Q: What does r2SCAN give for HfNiPtGa (space group #216)?
A: The conventional cell volume is 243.7 Å³ and the number of atoms in the cell is 16.

Task: estimate the HSE06 result for NiAg8 (space group #139).
Answer: volume of the unit cell (18 atoms) 303.6 Å³